DFT results

BiInF8 (No. 2); HSE06+D3; enthalpy of formation -2.12 eV atom⁻¹